Computed values

At the r2SCAN meta-GGA level, CaZrSe3 (C2/m) shows a unit cell volume (Z = 4) of 569.2 Å³.
According to DFT-LDA, NaAc2OsSe6 (Fm-3m) has a unit cell volume of 958.8 Å³ and a number of atoms in the cell of 40.
According to DFT (PBEsol), Ta5MoCo4 (P4/mmm) has a unit cell volume of 143.0 Å³, a number of atoms in the cell of 10 and a volume per atom of 14.30 Å³.
According to r2SCAN+rVV10, SnMoN (P321) has a unit cell volume of 1396 Å³ and a number of formula units Z of 24.
According to r2SCAN+rVV10, PuGeI6 (C2/m) has a unit cell volume of 642.4 Å³, a number of formula units Z of 2 and a volume per atom of 40.15 Å³.
At the r2SCAN meta-GGA level, Ge2WO5 (C2) shows a unit cell volume of 258.9 Å³ and a number of atoms in the cell of 16.
At the r2SCAN+rVV10 level, Ge(SeO3)(TeO3) (P213) shows a unit cell volume of 487.4 Å³, a number of atoms in the cell of 36 and a volume per atom of 13.54 Å³.
At the PET-OMat-S (machine-learned potential) level, Zr4InGa (C2/m) shows a unit cell volume of 259.1 Å³ and a number of formula units Z of 2.
According to GFN1-xTB (tight binding), MoSSe (P63mc) (remark: doubtful: it relaxed to a cell whose proportions differ from the given one's by over 8%) has a unit cell volume of 113.4 Å³ and a number of formula units Z of 2.
According to DFT (PBEsol), V5Pd (C2/m) has a unit cell volume (12 atoms) of 158.0 Å³ and a volume per atom of 13.17 Å³.
According to PET-MAD-S 1.6 (machine-learned potential), TiIrGe (Pnma) has a unit cell volume (12 atoms) of 182.8 Å³.
According to r2SCAN meta-GGA, Pd8P2Te (C2/m) has a unit cell volume of 341.0 Å³ and a number of atoms in the cell of 22.